| Formula | Symmetry | Method | Result |
|---|---|---|---|
| F6PbTh | Pmc2_1 | r2SCAN+rVV10 | conventional cell volume (16 atoms) 218.6 Å³ |
| Ir3O8Ru | R-3 | DFT (r2SCAN) | conventional cell volume (hexagonal axes, 36 atoms) 346.5 Å³ |
| HgMn | Pm-3m | DFT (LDA) | conventional cell volume 32.01 Å³; number of atoms in the cell 2; volume per atom 16.01 Å³ |
| U2CoPtGe | Pmc21 | DFT (PBEsol) | conventional cell volume (Z = 2) 174.9 Å³ |
| CHf2N | Pmm2 | DFT (LDA) | conventional cell volume 184.7 Å³; number of atoms in the cell 16 |
| As2BaO8Ti | P-3 | DFT (r2SCAN) | conventional cell volume 172.9 Å³; number of formula units Z 1 |
| CrIr | P-6m2 | r2SCAN+rVV10 | conventional cell volume 25.57 Å³; number of formula units Z 1 |
| Au2V5Zr | P-4m2 | r2SCAN+D3(BJ) | conventional cell volume 120.5 Å³; number of atoms in the cell 8 |
| SbNbO4 | C2/c | MACE-MPA-0 (machine-learned potential) | conventional cell volume (Z = 4) 328.7 Å³ |
| CsO8Os2Rb3 | P-3m1 | DFT (r2SCAN) | conventional cell volume (14 atoms) 309.1 Å³ |
| CNNbZr | P3m1 | DFT (PBE) | conventional cell volume (4 atoms) 46.89 Å³; volume per atom 11.72 Å³ |
| Cd4Te3S | Pmn21 | r2SCAN+rVV10 | conventional cell volume 511.4 Å³; number of atoms in the cell 16; volume per atom 31.96 Å³ |
| lithium peroxide | Pnma | DFT (r2SCAN) | conventional cell volume (16 atoms) 128.7 Å³ |
| Ag(C3H4N2)2(BF4) | P-1 | r2SCAN+D4 | conventional cell volume (Z = 2) 497.8 Å³ |
| Hf5Mn4Cu | P4/mmm | DFT (PBEsol) | conventional cell volume 154.1 Å³; number of atoms in the cell 10 |
| C17Fe5NiO16 | P-1 | HSE06+D3 | conventional cell volume (78 atoms) 1160 Å³ |